When Ba6In2NF (space group Fm-3m) is calculated with r2SCAN+rVV10, the reflection dip wavelength λ<sub>dip</sub> is 420 nm and the R at the reflectance dip is 28 %. We ran PET-OMAD-S+D3(BJ) (machine-learned potential) on monoclinic As1 Sc1 Se3 (space group P2<sub>1</sub>/m) and found that its bulk modulus B<sub>0</sub> is 43 GPa. When bcc K(110) on top of cubic Si(110) is calculated with r2SCAN+rVV10 (remark: this method failed a lab check: work of separation), the interface separation energy is 1.14 J m-2. When trigonal Bi2 Ge2 S5 (space group P-3m1) is calculated with r2SCAN+rVV10, the per cent change in a-axis length for a unit-cell volume change of 1 per cent is 0.18 and the percent change in lattice parameter c per 1% change in volume is 0.64. We ran r2SCAN on orthorhombic intermetallic V<sub>6</sub>CrAl (space group Amm2) and found that its bulk modulus B is 139 GPa. When Cs2LiAl3F12 (space group R-3m) is calculated with r2SCAN, the Cs RMS displacement per axis at 0 K is 0.049 Å, the Li RMS displacement per axis at 0 K is 0.091 Å, the Al RMS displacement per axis at 0 K is 0.045 Å and the F RMS displacement per axis at 0 K is 0.063 Å. We ran r2SCAN on TiTa3Co2 (space group Fmm2) and found that its interband ε<sub>2</sub> at 0.5 eV is 129, its interband ε<sub>2</sub> at 0.75 eV is 69, its interband ε<sub>2</sub> at 1 eV is 45, its interband ε<sub>2</sub> at 1.25 eV is 42, its interband ε<sub>2</sub> at 1.5 eV is 40 and its interband ε<sub>2</sub> at 2 eV is 28. When the neutral Ag self-interstitial (Ag<sub>i</sub>) in monoclinic intermetallic Ca<sub>5</sub>Ag (space group C2/m) (36 atoms/cell) is calculated with HSE12s, the N(E) within ~0.4 eV of E<sub>F</sub> is 0.824 states/eV per atom. When pyrochlore scandium disilicate is calculated with HSE06, the calculated band gap is 5.71 eV. When CsRbK2OCl2 (space group I4mm) is calculated with r2SCAN+rVV10, the mean Bader effective charge Q<sub>B</sub> of Cs is 0.80 e, the mean Bader effective charge Q<sub>B</sub> of Rb is 0.83 e, the mean Bader effective charge Q<sub>B</sub> of K is 0.80 e, the mean Bader effective charge Q<sub>B</sub> of O is -1.49 e and the mean Bader effective charge Q<sub>B</sub> of Cl is -0.87 e. When orthorhombic In2 S2 Se2 Sr1 (space group Cccm) is calculated with PBEsol, the lowest optical-branch frequency at the BZ center (negative for an imaginary mode) is 46.17 1/cm, the relative permittivity ε<sub>r</sub> (electronic contribution, averaged over directions) is 6.598, the lattice thermal conductivity at 300 K, averaged over x, y and z is 1.896 W/(m·K), the orientation-averaged phonon thermal conductivity at 300 K for isotopically pure material is 1.909 W/(m·K) and the n<sub>avg</sub> (long-wavelength limit, mean over directions) is 2.569. We ran HSE06 on La4Pb3 (space group I-43d) and found that its calculated E<sub>gap</sub> with SO coupling is 0.00 eV. When EuTc2O8 (space group P-3m1) is calculated with HSE06, the calculated band gap is 0.45 eV. We ran r2SCAN on tetragonal intermetallic Ti<sub>3</sub>MoGa<sub>2</sub> (space group P4/mmm) and found that its elastic stiffness constant C<sub>11</sub> is 187 GPa, its elastic stiffness constant C<sub>12</sub> is 131 GPa, its elastic stiffness constant C<sub>13</sub> is 103 GPa, its elastic stiffness constant C<sub>33</sub> is 204 GPa, its elastic stiffness constant C<sub>44</sub> is 67.1 GPa and its elastic stiffness constant C<sub>66</sub> is 53.6 GPa. When the neutral Te vacancy (V<sub>Te</sub>) (site 6 of 6) in triclinic mercury zinc telluride HgZnTe<sub>2</sub> (space group P1) (24 atoms per supercell, pure elements as reference) is calculated with r2SCAN+SOC (remark: doubtful: it includes the strain energy of another functional's geometry), the formation energy is 1.42 eV. When triclinic Fe(C<sub>3</sub>H<sub>6</sub>O)<sub>2</sub>(SCN)<sub>2</sub> (space group P-1) is calculated with HSE06, the ε<sub>inf</sub> is 2.80, the refractive index is 1.67, the birefringence Δn is 0.296, the reflectivity below the band gap is 0.064 and the α<sub>el</sub> is 26.6 Å³ per formula unit.